Simulation summary

CaRh2P2 [I4/mmm] | r2SCAN | highest phonon frequency ω<sub>max</sub>: 409 cm⁻¹ | average phonon frequency: 213 cm⁻¹ | Debye temp. (from avg. phonon frequency): 409 K | largest phonon band gap: 9 cm⁻¹ | zero-point vibrational energy: 39.6 meV atom⁻¹ | specific heat at constant volume at 298 K: 0.368 J/(g K)
CuC4ONH7Cl [C2/m] | r²SCAN+rVV10 | highest phonon frequency ω<sub>max</sub>: 3145 cm⁻¹ | average phonon frequency: 1101 cm⁻¹ | Debye temp. (from avg. phonon frequency): 2111 K | largest phonon band gap: 860 cm⁻¹ | zero-point vibrational energy: 204.7 meV atom⁻¹ | specific heat at constant volume at 298 K: 0.864 J/(g K)
Mn2CrO4 [C2/c] | r²SCAN+U | highest phonon frequency ω<sub>max</sub>: 684 cm⁻¹ | highest zone-center longitudinal optical phonon frequency: 684 cm⁻¹ | average phonon frequency: 372 cm⁻¹ | Debye temp. (from avg. phonon frequency): 715 K | largest phonon band gap: 0 cm⁻¹ | zero-point vibrational energy: 69.3 meV atom⁻¹
LiH<sub>2</sub>C<sub>5</sub>O<sub>4</sub> [P-1, #2] | r2SCAN | highest phonon frequency ω<sub>max</sub>: 3214 cm⁻¹ | average phonon frequency: 866 cm⁻¹ | Debye temp. (from avg. phonon frequency): 1662 K | largest phonon band gap: 762 cm⁻¹ | zero-point vibrational energy: 161.1 meV atom⁻¹ | specific heat at constant volume at 298 K: 1.02 J/(g K)